First-principles data

Ta2Ru4ZnSi [P4/mmm, tetragonal]; r2SCAN+rVV10; unit-cell volume: 113.0 Å³; number of atoms in the cell: 8; volume per atom: 14.13 Å³
HPbSeCl [C2/m, monoclinic]; DFT-LDA; unit cell volume: 359.0 Å³; number of formula units Z: 4
Th3Mn9Fe2B4 [P6/mmm, hexagonal]; r2SCAN meta-GGA; unit cell volume: 252.4 Å³; number of formula units Z: 1
neodymium(III) phosphate [P21/c, monoclinic]; DFT-LDA; cell volume (Z = 4): 282.0 Å³
Cs2Bi2O5 [P4/mmm]; r2SCAN meta-GGA; cell volume V: 178.7 Å³; number of formula units Z: 1
WRu [P4/mmm, tetragonal]; r2SCAN meta-GGA; conventional cell volume (Z = 1): 29.94 Å³; volume per atom: 14.97 Å³
ScNi4Zn [F-43m]; r2SCAN meta-GGA; volume of the unit cell: 299.9 Å³; number of atoms in the cell: 24
MgCdZnO3 [Imm2, orthorhombic]; r2SCAN meta-GGA; unit cell volume: 157.9 Å³; number of formula units Z: 2
Li2Pt2Al3Sn [R3m, rhombohedral]; r2SCAN meta-GGA; cell volume (hexagonal axes, 24 atoms): 357.6 Å³
TiNiB4 [Cmmm, orthorhombic]; DFT (PBEsol); cell volume V: 193.7 Å³; number of formula units Z: 4; volume per atom: 8.070 Å³
ScCu3In2O6 [C2/m]; DFT (PBEsol); volume of the conventional unit cell (24 atoms): 320.5 Å³; volume per atom: 13.36 Å³
Y2PtZn [P4/mmm]; HISS; volume of the conventional unit cell (4 atoms): 87.48 Å³
Au5Ag [P-6m2, hexagonal]; DFT (PBEsol); volume of the unit cell (Z = 1): 101.7 Å³
Ga3Al2P3Sb2 [Imm2, orthorhombic]; HSE06 hybrid DFT; volume of the conventional unit cell (20 atoms): 470.6 Å³; volume per atom: 23.53 Å³
Zr2TaRh [Cmmm, orthorhombic]; r2SCAN meta-GGA; volume of the conventional unit cell (8 atoms): 151.4 Å³; volume per atom: 18.93 Å³
Ca4PbO5 [I4, tetragonal]; r2SCAN meta-GGA; cell volume (Z = 2): 294.2 Å³; volume per atom: 14.71 Å³